Calculated properties

According to r2SCAN, SrLaNi2P2 in P-3m1 has a zz component of the P electric-field-gradient tensor in its principal axis system of -1.81 ×10²¹ V/m² and a ηQ(P) of 0.00.
According to r2SCAN+rVV10, Cd(NH3)2Cl2 in C2/m has a zz component of the Cl electric-field-gradient tensor in its principal axis system of -5.19 ×10²¹ V/m², a ηQ(Cl) of 0.30, a size of the Cl NMR quadrupolar coupling CQ of 10.3 MHz and a frequency of the uppermost Cl NQR line of 5.20 MHz.
At the r2SCAN level, rhombohedral EuTiB2O6 in R-3, no. 148 shows a zz component of the O electric-field-gradient tensor in its principal axis system of 5.41 ×10²¹ V/m², a ηQ(O) of 0.98, a size of the O NMR quadrupolar coupling CQ of 3.35 MHz and a frequency of the uppermost O NQR line of 0.889 MHz.
At the r2SCAN+U+rVV10 level, Cs3ZnMn2Cl9 in R3m shows a zz component of the Zn electric-field-gradient tensor in its principal axis system of 0.072 ×10²¹ V/m², a ηQ(Zn) of 0.16, a size of the Zn NMR quadrupolar coupling CQ of 0.212 MHz and a frequency of the uppermost Zn NQR line of 0.063 MHz.
According to r2SCAN, monoclinic SnSO4 in P2_1/c, no. 14 has a zz component of the Sn electric-field-gradient tensor in its principal axis system of -17.8 ×10²¹ V/m², a ηQ(Sn) of 0.07, a zz component of the S electric-field-gradient tensor in its principal axis system of -2.25 ×10²¹ V/m², a ηQ(S) of 0.82, a size of the S NMR quadrupolar coupling CQ of 3.78 MHz and a frequency of the uppermost S NQR line of 2.09 MHz.
According to r2SCAN, orthorhombic Zn4NiBa in Immm, no. 71 has a zz component of the Ba electric-field-gradient tensor in its principal axis system of 7.71 ×10²¹ V/m², a ηQ(Ba) of 0.26, a size of the Ba NMR quadrupolar coupling CQ of 44.0 MHz, a frequency of the uppermost Ba NQR line of 22.2 MHz, a zz component of the Ni electric-field-gradient tensor in its principal axis system of -5.20 ×10²¹ V/m² and a ηQ(Ni) of 0.79.
At the r2SCAN level, cubic ReAmRa2O6 in Fm-3m, no. 225 shows a zz component of the Ra electric-field-gradient tensor in its principal axis system of 4.03 ×10²¹ V/m², a ηQ(Ra) of 0.00, a zz component of the O electric-field-gradient tensor in its principal axis system of 4.31 ×10²¹ V/m², a ηQ(O) of 0.00, a size of the O NMR quadrupolar coupling CQ of 2.67 MHz and a frequency of the uppermost O NQR line of 0.800 MHz.
At the r2SCAN level, orthorhombic Cu2LaCa in Amm2, no. 38 shows a zz component of the Ca electric-field-gradient tensor in its principal axis system of -0.81 ×10²¹ V/m², a ηQ(Ca) of 0.54, a size of the Ca NMR quadrupolar coupling CQ of 0.803 MHz, a frequency of the uppermost Ca NQR line of 0.167 MHz, a zz component of the La electric-field-gradient tensor in its principal axis system of 4.16 ×10²¹ V/m² and a ηQ(La) of 0.67.
According to r2SCAN, MnFe6Ga in P-6m2 has a zz component of the Mn electric-field-gradient tensor in its principal axis system of 0.52 ×10²¹ V/m², a ηQ(Mn) of 0.00, a size of the Mn NMR quadrupolar coupling CQ of 4.16 MHz, a frequency of the uppermost Mn NQR line of 1.25 MHz and a zz component of the Ga electric-field-gradient tensor in its principal axis system of -0.03 ×10²¹ V/m².
At the r2SCAN+U level, orthorhombic Ti2Mn2RbO7 in Imm2, no. 44 shows a zz component of the Rb electric-field-gradient tensor in its principal axis system of -3.04 ×10²¹ V/m², a ηQ(Rb) of 0.20, a size of the Rb NMR quadrupolar coupling CQ of 9.81 MHz, a frequency of the uppermost Rb NQR line of 4.94 MHz, a zz component of the Mn electric-field-gradient tensor in its principal axis system of 5.93 ×10²¹ V/m² and a ηQ(Mn) of 0.19.
At the r2SCAN+rVV10 level, monoclinic CdTlLiTe2 in C2/m, no. 12 shows a zz component of the Cd electric-field-gradient tensor in its principal axis system of 3.74 ×10²¹ V/m² and a ηQ(Cd) of 0.57.
According to r2SCAN+rVV10, Fr2Ag2ZrSe4 in C222 has a zz component of the Fr electric-field-gradient tensor in its principal axis system of -9.19 ×10²¹ V/m², a ηQ(Fr) of 0.40, a zz component of the Zr electric-field-gradient tensor in its principal axis system of -0.184 ×10²¹ V/m², a ηQ(Zr) of 0.10, a size of the Zr NMR quadrupolar coupling CQ of 0.783 MHz and a frequency of the uppermost Zr NQR line of 0.234 MHz.
According to r2SCAN+rVV10, triclinic AuK2SbBr6 in P1, no. 1 has a zz component of the Sb electric-field-gradient tensor in its principal axis system of 3.32 ×10²¹ V/m², a ηQ(Sb) of 0.11, a size of the Sb NMR quadrupolar coupling CQ of 43.5 MHz and a frequency of the uppermost Sb NQR line of 13.0 MHz.
According to r2SCAN, tetragonal Ga4Cu3ScY2 in P-4m2, no. 115 has a zz component of the Y electric-field-gradient tensor in its principal axis system of 4.69 ×10²¹ V/m², a ηQ(Y) of 0.72, a zz component of the Sc electric-field-gradient tensor in its principal axis system of -0.71 ×10²¹ V/m², a ηQ(Sc) of 0.00, a size of the Sc NMR quadrupolar coupling CQ of 3.77 MHz and a frequency of the uppermost Sc NQR line of 0.808 MHz.
At the r2SCAN+rVV10 level, triclinic Ag2BaTe2Se6 in P-1, no. 2 shows a zz component of the Te electric-field-gradient tensor in its principal axis system of -8.76 ×10²¹ V/m² and a ηQ(Te) of 0.11.
At the r2SCAN+rVV10 level, CsPbTmBr6 in P312 shows a zz component of the Cs electric-field-gradient tensor in its principal axis system of -1.12 ×10²¹ V/m², a ηQ(Cs) of 0.00, a size of the Cs NMR quadrupolar coupling CQ of 0.093 MHz, a frequency of the uppermost Cs NQR line of 0.020 MHz, a zz component of the Pb electric-field-gradient tensor in its principal axis system of 2.18 ×10²¹ V/m² and a ηQ(Pb) of 0.00.
According to r2SCAN+rVV10, trigonal NbTlKCl6 in P-31c, no. 163 has a zz component of the K electric-field-gradient tensor in its principal axis system of 1.14 ×10²¹ V/m², a ηQ(K) of 0.28, a size of the K NMR quadrupolar coupling CQ of 1.67 MHz, a frequency of the uppermost K NQR line of 0.844 MHz, a zz component of the Tl electric-field-gradient tensor in its principal axis system of 7.34 ×10²¹ V/m² and a ηQ(Tl) of 0.18.
According to r2SCAN, Hf3TiSi4 in Pm has a zz component of the Ti electric-field-gradient tensor in its principal axis system of -0.58 ×10²¹ V/m², a ηQ(Ti) of 0.15, a size of the Ti NMR quadrupolar coupling CQ of 3.48 MHz and a frequency of the uppermost Ti NQR line of 0.744 MHz.
At the r2SCAN+rVV10 level, rhombohedral Ag8TeBr6 in R-3, no. 148 shows a zz component of the Te electric-field-gradient tensor in its principal axis system of 22.1 ×10²¹ V/m², a ηQ(Te) of 0.00, a zz component of the Br electric-field-gradient tensor in its principal axis system of 13.5 ×10²¹ V/m², a ηQ(Br) of 0.50, a size of the Br NMR quadrupolar coupling CQ of 101 MHz and a frequency of the uppermost Br NQR line of 52.6 MHz.
According to r2SCAN+rVV10, orthorhombic TaRb2I2Br4 in Fmmm, no. 69 has a zz component of the Rb electric-field-gradient tensor in its principal axis system of 1.26 ×10²¹ V/m², a ηQ(Rb) of 0.61, a size of the Rb NMR quadrupolar coupling CQ of 4.06 MHz, a frequency of the uppermost Rb NQR line of 2.15 MHz, a zz component of the Ta electric-field-gradient tensor in its principal axis system of 14.1 ×10²¹ V/m² and a ηQ(Ta) of 0.70.
At the r2SCAN level, Y2IrSn in P21/m shows a zz component of the Sn electric-field-gradient tensor in its principal axis system of 15.2 ×10²¹ V/m² and a ηQ(Sn) of 0.25.
At the r2SCAN level, monoclinic HfLa2CaP4 in P2/m, no. 10 shows a zz component of the Ca electric-field-gradient tensor in its principal axis system of 0.28 ×10²¹ V/m², a ηQ(Ca) of 0.87, a size of the Ca NMR quadrupolar coupling CQ of 0.276 MHz, a frequency of the uppermost Ca NQR line of 0.054 MHz, a zz component of the Hf electric-field-gradient tensor in its principal axis system of -10.3 ×10²¹ V/m² and a ηQ(Hf) of 0.07.
At the r2SCAN level, rhombohedral In2Ag2Sc2La in R-3m, no. 166 shows a zz component of the La electric-field-gradient tensor in its principal axis system of 1.65 ×10²¹ V/m², a ηQ(La) of 0.00, a size of the La NMR quadrupolar coupling CQ of 8.21 MHz, a frequency of the uppermost La NQR line of 1.76 MHz, a zz component of the Sc electric-field-gradient tensor in its principal axis system of 1.80 ×10²¹ V/m² and a ηQ(Sc) of 0.00.
At the r2SCAN level, Ti2RhGe2 in P4/mbm shows a zz component of the Ge electric-field-gradient tensor in its principal axis system of 7.98 ×10²¹ V/m², a ηQ(Ge) of 0.22, a size of the Ge NMR quadrupolar coupling CQ of 37.8 MHz and a frequency of the uppermost Ge NQR line of 6.28 MHz.